First-principles data

[DFT-r2SCAN] Ca₅Mg₄Ag (P4/mmm, no. 123): elastic constant (C11) = 41.2 GPa, elastic constant (C12) = 19.9 GPa, elastic constant (C13) = 25.4 GPa, elastic constant (C33) = 33.5 GPa, elastic constant (C44) = 24.7 GPa, elastic constant (C66) = 21.1 GPa
[DFT-r2SCAN] GdIn (P4/mmm, no. 123): elastic constant (C11) = 63.3 GPa, elastic constant (C12) = 55.6 GPa, elastic constant (C13) = 50.2 GPa, elastic constant (C33) = 88.4 GPa, elastic constant (C44) = 50.9 GPa, elastic constant (C66) = 39.6 GPa
[r2SCAN+rVV10] BaPTe₃ (P2₁/c, no. 14): elastic constant (C11) = 36.2 GPa, elastic constant (C12) = 21.9 GPa, elastic constant (C13) = 23.3 GPa, elastic constant (C22) = 31.7 GPa, elastic constant (C23) = 21.4 GPa, elastic constant (C33) = 37.0 GPa
[DFT-r2SCAN] GdNiGe₂ (Cmcm, no. 63): elastic constant (C44) = 66.1 GPa, elastic constant (C55) = 51.6 GPa, elastic constant (C66) = 55.7 GPa
[r2SCAN+rVV10] BiCuTe₂ (Pnma, no. 62): elastic constant (C44) = 23.9 GPa, elastic constant (C55) = 16.5 GPa, elastic constant (C66) = 19.1 GPa
[DFT-r2SCAN] Nd₂MgRuO₆ (P2₁/c, no. 14): elastic constant (C11) = 257 GPa, elastic constant (C12) = 143 GPa, elastic constant (C13) = 128 GPa, elastic constant (C22) = 177 GPa, elastic constant (C23) = 158 GPa, elastic constant (C33) = 239 GPa
[DFT-r2SCAN] Sc4S (R-3m): elastic constant (C11) = 131 GPa, elastic constant (C12) = 33.9 GPa, elastic constant (C13) = 30.2 GPa, elastic constant (C33) = 138 GPa, elastic constant (C44) = 28.5 GPa, elastic constant (C14) = -17.5 GPa
[r2SCAN+rVV10 and r2SCAN] SrAs (P6̄m2, no. 187): elastic constant (C11) = 85.1 GPa, elastic constant (C12) = 38.4 GPa, elastic constant (C13) = 14.8 GPa, elastic constant (C33) = 79.5 GPa, elastic constant (C44) = 25.4 GPa
[DFT-r2SCAN] LaAcO₂(O₂) (Cm, no. 8): elastic constant (C11) = 187 GPa, elastic constant (C12) = 102 GPa, elastic constant (C13) = 83.4 GPa, elastic constant (C22) = 187 GPa, elastic constant (C23) = 91.6 GPa, elastic constant (C33) = 170 GPa
[DFT-r2SCAN] BaInAl (C2/m, no. 12): elastic constant (C46) = -2.9 GPa
[DFT-r2SCAN] FeCuSn₄ (I4/mcm, no. 140): elastic constant (C11) = 138 GPa, elastic constant (C12) = 33.7 GPa, elastic constant (C13) = 41.7 GPa, elastic constant (C33) = 131 GPa, elastic constant (C44) = 13.6 GPa, elastic constant (C66) = 41.0 GPa
[DFT-r2SCAN] Cs₃HSe₂O₈ phase III: elastic constant (C11) = 34.4 GPa, elastic constant (C12) = 16.4 GPa, elastic constant (C13) = 15.0 GPa, elastic constant (C22) = 42.6 GPa, elastic constant (C23) = 14.8 GPa, elastic constant (C33) = 32.0 GPa
[DFT-r2SCAN] CaCu₂SnS₄ (I4̄2m, no. 121): elastic constant (C11) = 85.9 GPa, elastic constant (C12) = 62.3 GPa, elastic constant (C13) = 56.1 GPa, elastic constant (C33) = 62.1 GPa, elastic constant (C44) = 18.6 GPa, elastic constant (C66) = 21.5 GPa
[DFT-r2SCAN] Sc₃NiRu₂Sn₃ (P6̄2m, no. 189): elastic constant (C11) = 199 GPa, elastic constant (C12) = 114 GPa, elastic constant (C13) = 95.7 GPa, elastic constant (C33) = 158 GPa, elastic constant (C44) = 69.5 GPa
[DFT-r2SCAN] BaGa₄Sb₂O₁₂ (I4/m, no. 87): elastic constant (C16) = -31.8 GPa
[r2SCAN+rVV10] terlinguaite (Hg₂OCl) (remark: elastically unstable): elastic constant (C11) = 50.4 GPa, elastic constant (C12) = 24.1 GPa, elastic constant (C13) = 15.8 GPa, elastic constant (C22) = 17.9 GPa, elastic constant (C23) = 15.4 GPa, elastic constant (C33) = 49.7 GPa
[DFT-r2SCAN] Sc₂Ti₂Sb₂N (I4/mmm, no. 139): elastic constant (C11) = 182 GPa, elastic constant (C12) = 61.5 GPa, elastic constant (C13) = 52.3 GPa, elastic constant (C33) = 221 GPa, elastic constant (C44) = 37.0 GPa, elastic constant (C66) = 67.2 GPa
[DFT-r2SCAN] CaPdPb (Pnma, no. 62): elastic constant (C44) = 26.6 GPa, elastic constant (C55) = 14.9 GPa, elastic constant (C66) = 19.1 GPa
[r2SCAN+rVV10] Y₅CuTe₄ (I4/m, no. 87): elastic constant (C16) = 13.2 GPa
[r2SCAN+U and HSE06] Ni₂VO₃(PO₄) (Cm, no. 8): elastic constant (C44) = 85.9 GPa, elastic constant (C55) = 65.0 GPa, elastic constant (C66) = 48.2 GPa, elastic constant (C15) = 6.8 GPa, elastic constant (C25) = 18.5 GPa, elastic constant (C35) = 5.4 GPa
[DFT-r2SCAN] Ru₅Ir₃ (Pmm2, no. 25): elastic constant (C44) = 145 GPa, elastic constant (C55) = 202 GPa, elastic constant (C66) = 147 GPa
[DFT-r2SCAN] AgVF₆ (P4₂/mcm, no. 132) (remark: elastically unstable): elastic constant (C11) = 61.7 GPa, elastic constant (C12) = 41.5 GPa, elastic constant (C13) = 32.7 GPa, elastic constant (C33) = 61.2 GPa, elastic constant (C44) = -1.9 GPa, elastic constant (C66) = 4.7 GPa
[r2SCAN+U] Y₂CuFeO₆ (P2₁/c, no. 14): elastic constant (C44) = 113 GPa, elastic constant (C55) = 84.3 GPa, elastic constant (C66) = 89.7 GPa, elastic constant (C15) = -1.4 GPa, elastic constant (C25) = -2.0 GPa, elastic constant (C35) = 4.1 GPa
[DFT-r2SCAN] langasite-type Ba₃Zn₃(TeO₆)(PO₄)₂: elastic constant (C11) = 117 GPa, elastic constant (C12) = 56.0 GPa, elastic constant (C13) = 75.1 GPa, elastic constant (C33) = 172 GPa, elastic constant (C44) = 46.2 GPa, elastic constant (C14) = 4.1 GPa
[DFT-r2SCAN] NiAu₂Ga₂ (P2₁/m, no. 11): elastic constant (C11) = 146 GPa, elastic constant (C12) = 127 GPa, elastic constant (C13) = 95.2 GPa, elastic constant (C22) = 163 GPa, elastic constant (C23) = 104 GPa, elastic constant (C33) = 189 GPa
[r2SCAN+rVV10] C12H10CoN2O6 (C2/c): elastic constant (C44) = 7.1 GPa, elastic constant (C55) = 8.1 GPa, elastic constant (C66) = 13.3 GPa, elastic constant (C15) = 4.3 GPa, elastic constant (C25) = 7.7 GPa, elastic constant (C35) = 2.3 GPa
[DFT-r2SCAN] orthorhombic CsAlH₄: elastic constant (C11) = 16.0 GPa, elastic constant (C12) = 11.2 GPa, elastic constant (C13) = 4.0 GPa, elastic constant (C22) = 15.1 GPa, elastic constant (C23) = 4.1 GPa, elastic constant (C33) = 19.1 GPa
[DFT-r2SCAN] Ca4MgAl2Si3O14 (P1): elastic constant (C45) = 0.6 GPa, elastic constant (C46) = -0.2 GPa, elastic constant (C56) = 0.6 GPa
[DFT-r2SCAN] LaCoIn₂ (Cmcm, no. 63): elastic constant (C11) = 122 GPa, elastic constant (C12) = 43.7 GPa, elastic constant (C13) = 66.2 GPa, elastic constant (C22) = 109 GPa, elastic constant (C23) = 53.7 GPa, elastic constant (C33) = 85.6 GPa
[DFT-r2SCAN] Co2Sn13 (P-1): elastic constant (C45) = 1.5 GPa, elastic constant (C46) = 5.0 GPa, elastic constant (C56) = 0.8 GPa
[r2SCAN+rVV10] MgAl₂Se₄ (R3̄m, no. 166): elastic constant (C11) = 96.2 GPa, elastic constant (C12) = 35.7 GPa, elastic constant (C13) = 12.7 GPa, elastic constant (C33) = 46.9 GPa, elastic constant (C44) = 11.6 GPa, elastic constant (C14) = -1.6 GPa
[DFT-r2SCAN] Sc₅NbN₆ (C2/m, no. 12): elastic constant (C46) = 2.1 GPa